First-principles data

- MoSeS in P-3m1, holes: r2SCAN+SOC (remark: The undoped crystal's own electrons and holes change the coefficient by 10 μV/K or more up to 10¹⁹ per cm³ at 900 K, and the second set's often at heavier doping and lower temperature too. Those values hang on the gap, and on giving electrons and holes the same relaxation time. r2SCAN usually makes a gap too narrow. HSE06 gives these bands a gap of 1.29 eV) thermopower S with 1e+18 carriers/cm³ at room temperature 500 μV/K, thermopower S with 1e+19 carriers/cm³ at room temperature 304 μV/K, thermopower S with 1e+20 carriers/cm³ at room temperature 127 μV/K, thermopower S with 1e+21 carriers/cm³ at room temperature 18 μV/K